Calculations on Y3AlO in Pm-3m with HSE06 yield a unit cell volume (Z = 1) of 104.7 Å³.
Calculations on Mg3HgSe3Te in Pm with PBEsol yield a unit cell volume of 226.3 Å³ and a number of formula units Z of 1.
Calculations on LiZnIn3Bi4 in R3m with r2SCAN+rVV10 yield a unit cell volume (hexagonal axes, 27 atoms) of 875.3 Å³.
With MACE-MPA-0 (machine-learned potential), we obtain for lead diselenide in Pbcn a unit cell volume of 376.8 Å³ and a number of formula units Z of 4.
With PBEsol, we obtain for LiCu2F5 in Cmcm a unit cell volume (32 atoms) of 383.3 Å³.
Calculations on CdZnTe2 in P3m1 with PBEsol yield a unit cell volume of 248.2 Å³ and a number of formula units Z of 2.
Calculations on Sn3GeSi9C in Cm with HSE06 yield a unit cell volume of 588.2 Å³ and a number of atoms in the cell of 28.
With SCAN+rVV10, we obtain for Ga4P3As in R-3m a unit cell volume (hexagonal axes) of 411.8 Å³, a number of atoms in the cell of 24 and a volume per atom of 17.16 Å³.
Calculations on TiNb2 in P63/mmc with SCAN yield a unit cell volume of 106.0 Å³, a number of atoms in the cell of 6 and a volume per atom of 17.67 Å³.
Calculations on Pt4Se3Cl2 in Pmmm with r2SCAN+rVV10 yield a unit cell volume (Z = 2) of 392.9 Å³ and a volume per atom of 21.83 Å³.
With HSE06, we obtain for Ge2Te3 in C2/c a unit cell volume of 1488 Å³, a number of atoms in the cell of 40 and a volume per atom of 37.19 Å³.
With r2SCAN, we obtain for Mg4TeSe3 in P-6m2 a unit cell volume of 175.8 Å³, a number of formula units Z of 1 and a volume per atom of 21.98 Å³.
With PBE, we obtain for Hg4Te3Se in P-43m (remark: doubtful) a unit cell volume of 282.6 Å³ and a number of formula units Z of 1.
Calculations on AlB3N4 in R3m with r2SCAN yield a unit cell volume (hexagonal axes, Z = 3) of 168.0 Å³ and a volume per atom of 7.001 Å³.
Calculations on WC-type ZrS in P-6m2 with PET-OMAD-S (machine-learned potential) yield a unit cell volume (2 atoms) of 34.53 Å³.
Calculations on Ca3Al2Si3O12 in Ia-3d with r2SCAN+D4 yield a unit cell volume of 1650 Å³ and a number of formula units Z of 8.
With optB86b-vdW, we obtain for β-germanium nitride in P6_3/m a unit cell volume of 175.6 Å³ and a number of atoms in the cell of 14.
Calculations on MoNi3Pt12 in P4/mmm with r2SCAN yield a unit cell volume (16 atoms) of 232.5 Å³.
Calculations on PdTeSe in P3m1 with rev-vdW-DF2 yield a unit cell volume of 68.88 Å³ and a number of atoms in the cell of 3.
With optPBE-vdW, we obtain for WIn2OF5 in I4mm a unit cell volume of 344.7 Å³ and a number of atoms in the cell of 18.
With r2SCAN, we obtain for TiCuGa in P63/mmc a unit cell volume (Z = 2) of 86.04 Å³ and a volume per atom of 14.34 Å³.
With r2SCAN, we obtain for InGaN2 in P-4m2 a unit cell volume (4 atoms) of 53.63 Å³ and a volume per atom of 13.41 Å³.
Calculations on InGaB2N4 in Amm2 with r2SCAN yield a unit cell volume of 148.8 Å³ and a number of formula units Z of 2.
With PBEsol, we obtain for β′-AgZn in Pm-3m a unit cell volume (2 atoms) of 30.33 Å³.